Computed values

ScSbTe (P4/nmm) | rSCAN | unit-cell volume 165.7 Å³ | number of atoms in the cell 6
CaFe2O4-type NaAlSiO4 | r2SCAN | unit cell volume (28 atoms) 245.0 Å³
monoclinic Ca2ZnO3 (No. 12) | PBEsol | volume of the unit cell (24 atoms) 291.8 Å³ | volume per atom 12.16 Å³
orthorhombic Hf3TiC3N (No. 38) | PET-MAD-S 1.6 (machine-learned potential) | unit cell volume (16 atoms) 187.9 Å³ | volume per atom 11.74 Å³
monoclinic Ca3Al2GaSi2NbO14 (No. 5) | r2SCAN | volume of the conventional unit cell 552.4 Å³ | number of atoms in the cell 46
BaCl2F8 (I-4) | r2SCAN | cell volume (44 atoms) 693.0 Å³
Sn2GeSiO8 (R3m) | PBEsol | cell volume (hexagonal axes) 850.6 Å³ | number of formula units Z 3 | volume per atom 23.63 Å³
monoclinic Ge4STe3 (No. 6) | rVV10 | unit cell volume 223.6 Å³ | number of atoms in the cell 8
tetragonal Ca2PtNiGe2 (No. 115) | HISS | unit cell volume 121.9 Å³ | number of formula units Z 1
hexagonal CsCuTe (No. 187) | LDA | volume of the unit cell (3 atoms) 92.54 Å³
cubic Ba3ScO (No. 221) | MACE-MPA-0 (machine-learned potential) | unit cell volume (5 atoms) 176.8 Å³
monoclinic BaNb3O8 (No. 12) | PBEsol | conventional cell volume 416.2 Å³ | number of formula units Z 2
monoclinic Cs2AcLaSe2S2 (No. 10) | HSE06 | unit cell volume (8 atoms) 287.1 Å³
tetragonal ZrTiCu (No. 123) | r2SCAN+SOC | unit cell volume (6 atoms) 103.4 Å³ | volume per atom 17.24 Å³
tetragonal Sr(ClO4)2 (No. 126) | r2SCAN+rVV10 | unit cell volume (22 atoms) 356.0 Å³ | volume per atom 16.18 Å³
monoclinic Ni2Cu3 (No. 12) | EAM (force field) | unit cell volume (10 atoms) 116.3 Å³